DFT results

When CuAuSe3S [P21/m, monoclinic] is calculated with DFT (r2SCAN), the G is 24.7 GPa, the Young's modulus (Y) is 61.6 GPa, the Poisson's ratio (μ) is 0.25, the theoretical density is 6.75 g/cc, the bulk modulus is 32.9 GPa and the universal elastic anisotropy index is 2.3.
When Mg2RuGe [P63/mmc] is calculated with DFT (r2SCAN), the G is 50.2 GPa, the Young's modulus (Y) is 129 GPa, the Poisson's ratio (μ) is 0.28, the theoretical density is 5.29 g/cc, the bulk modulus is 89.8 GPa and the universal elastic anisotropy index is 0.34.
When Sr2AuAs [Fm-3m] is calculated with r2SCAN+rVV10, the G is 30.3 GPa, the Young's modulus (Y) is 75.5 GPa, the Poisson's ratio (μ) is 0.24, the theoretical density is 6.87 g/cc, the bulk modulus is 49.1 GPa and the universal elastic anisotropy index is 0.49.
When Y4Ag2AuGa [R-3m, rhombohedral] is calculated with DFT (r2SCAN), the G is 30.1 GPa, the Young's modulus (Y) is 80.1 GPa, the Poisson's ratio (μ) is 0.33, the theoretical density is 7.44 g/cc, the bulk modulus is 77.8 GPa and the universal elastic anisotropy index is 0.43.
We ran DFT (r2SCAN) on Mg2Fe3Sn [R-3m, rhombohedral] and found that its G is 52.3 GPa, its Young's modulus (Y) is 131 GPa, its Poisson's ratio (μ) is 0.26, its theoretical density is 5.62 g/cc, its bulk modulus is 89.7 GPa and its universal elastic anisotropy index is 0.11.
When TiAs2 [Pnnm, orthorhombic] is calculated with DFT (r2SCAN), the G is 75.4 GPa, the Young's modulus (Y) is 185 GPa, the Poisson's ratio (μ) is 0.23, the theoretical density is 6.36 g/cc, the bulk modulus is 113 GPa and the universal elastic anisotropy index is 0.03.
When ScPtCuSn [F-43m, cubic] is calculated with DFT (r2SCAN), the G is 26.9 GPa, the Young's modulus (Y) is 75.6 GPa, the Poisson's ratio (μ) is 0.41, the theoretical density is 10.3 g/cc, the bulk modulus is 137 GPa and the universal elastic anisotropy index is 14.
We ran DFT (r2SCAN) on Cs2MnS2 [Ibam, orthorhombic] and found that its G is 8 GPa and its Young's modulus (Y) is 20 GPa.
We ran DFT (r2SCAN) on Pt2In3 [P-3m1, trigonal] and found that its G is 47.1 GPa, its Young's modulus (Y) is 126 GPa, its Poisson's ratio (μ) is 0.34, its theoretical density is 12.1 g/cc, its bulk modulus is 128 GPa and its universal elastic anisotropy index is 0.16.
We ran DFT (r2SCAN) on Ni3Cu5 [Cmmm] and found that its G is 65 GPa and its Young's modulus (Y) is 174 GPa.
When Ni2MnGeO6 [R3, rhombohedral] is calculated with r2SCAN+U, the G is 117 GPa, the Young's modulus (Y) is 297 GPa, the Poisson's ratio (μ) is 0.27, the theoretical density is 6.01 g/cc, the bulk modulus is 218 GPa and the universal elastic anisotropy index is 0.08.
When CaAu6Bi2 [P3m1, trigonal] is calculated with DFT (r2SCAN), the G is 23 GPa and the Young's modulus (Y) is 65 GPa.